Calculations on Ir₂ZrMg₂ (Cmmm, orthorhombic) with r2SCAN meta-GGA yield a volume of the unit cell (10 atoms) of 186.1 Å³.
With PET-MAD-S 1.6 (machine-learned potential), we obtain for Sn₄MgTe₅ (R3̄m, rhombohedral) a volume of the unit cell (hexagonal axes, 30 atoms) of 939.6 Å³.
Calculations on ZnBaSi (P6₃/mmc, hexagonal) with r2SCAN meta-GGA yield a volume of the unit cell (6 atoms) of 161.4 Å³.
With PET-MAD-S 1.6 (machine-learned potential), we obtain for In₂Al₂PBi₃ (Pmm2, orthorhombic) a volume of the unit cell (Z = 1) of 253.4 Å³ and a volume per atom of 31.68 Å³.
Calculations on ErSb₂₄As₇S₄₈ (Cm, monoclinic) with r2SCAN+rVV10 yield a volume of the unit cell of 3859 Å³ and a number of atoms in the cell of 160.
Calculations on C₁₆H₁₇BrN₂O₄ (P1̄, triclinic) with r2SCAN+rVV10 yield a volume of the unit cell of 760.0 Å³, a number of atoms in the cell of 80 and a volume per atom of 9.500 Å³.
Calculations on Mg₂LaSb₂ (P3̄m1, trigonal) with r2SCAN+rVV10 yield a volume of the unit cell of 143.8 Å³ and a number of formula units Z of 1.
Calculations on PrPd2Sb2 (I4/mmm) with MACE-MPA-0 (machine-learned potential) yield a volume of the unit cell of 230.0 Å³, a number of formula units Z of 2 and a volume per atom of 23.00 Å³.
With HSEsol, we obtain for Ge₁₅Si₃Se₂₈S₈ (C2, monoclinic) a volume of the unit cell (108 atoms) of 2797 Å³.
Calculations on Cu₄TlBr₅ (P3m1, trigonal) with r2SCAN+rVV10 yield a volume of the unit cell (10 atoms) of 244.2 Å³.
With PET-OMat-S (machine-learned potential), we obtain for Fe₃Mn₃HfGe₆ (P2, monoclinic) a volume of the unit cell of 181.4 Å³ and a number of formula units Z of 1.
Calculations on MoTa₅N₆ (P6̄m2, hexagonal) with vdW-DF-C09 yield a volume of the unit cell of 127.0 Å³ and a number of formula units Z of 1.
Calculations on Ta₃Te₂ (I4/mmm, tetragonal) with DFT-LDA yield a volume of the unit cell of 213.9 Å³, a number of atoms in the cell of 10 and a volume per atom of 21.39 Å³.
Calculations on RuGe₂ (Cmce, orthorhombic) with DFT (PBEsol) yield a volume of the unit cell of 383.6 Å³, a number of atoms in the cell of 24 and a volume per atom of 15.98 Å³.
With r2SCAN+D3(BJ)-ATM, we obtain for HfZnN₂ (P3m1, trigonal) a volume of the unit cell of 47.88 Å³ and a number of formula units Z of 1.
Calculations on Sn₃GeSe₄S₄ (P1, triclinic) with rev-vdW-DF2 yield a volume of the unit cell of 341.6 Å³ and a number of formula units Z of 1.